Simulation summary

We ran r2SCAN meta-GGA on BiPd<sub>4</sub>Sr (F-43m) and found that its cell volume is 467.0 Å³ and its number of atoms in the cell is 24.

We ran PET-OMAD-S (machine-learned potential) on Rb2K2Mg4BiSb3 (I4mm) and found that its cell volume (Z = 2) is 782.2 Å³.

When Sn<sub>2</sub>Ba<sub>3</sub>O<sub>7</sub> (I4/mmm) is calculated with AM05, the cell volume is 377.3 Å³ and the number of formula units Z is 2.

When Ag<sub>3</sub>RbSe<sub>2</sub> (P-3m1) is calculated with HSE06 hybrid DFT, the cell volume is 201.7 Å³, the number of formula units Z is 1 and the volume per atom is 33.61 Å³.

We ran r2SCAN meta-GGA on ThLu<sub>3</sub> (P6<sub>3</sub>/mmc) and found that its cell volume is 242.1 Å³ and its number of formula units Z is 2.

We ran MACE-MPA-0 (machine-learned potential) on AlGaLi<sub>2</sub>Se<sub>2</sub>S<sub>2</sub> (C2) and found that its cell volume (16 atoms) is 347.4 Å³.

We ran r2SCAN+rVV10 on Ti<sub>2</sub>K<sub>2</sub>Se<sub>5</sub> (C2/c) and found that its cell volume (Z = 4) is 966.6 Å³.

When ε-indium monoselenide is calculated with PBE+D3(BJ), the cell volume (Z = 4) is 234.6 Å³.

When Sn<sub>3</sub>Mo<sub>2</sub>Sb (Fmm2) is calculated with PET-OMat-S (machine-learned potential), the cell volume is 505.0 Å³ and the number of formula units Z is 4.

We ran r2SCAN+rVV10 on BiNa<sub>2</sub>KO<sub>4</sub> (P2/c) and found that its cell volume (Z = 2) is 237.3 Å³.

We ran BLYP on PbGeO<sub>4</sub> (P-42<sub>1</sub>m) and found that its cell volume (Z = 2) is 151.5 Å³.

When TeSe (P4/mmm) is calculated with PET-OMat-S (machine-learned potential), the cell volume is 55.52 Å³ and the number of atoms in the cell is 2.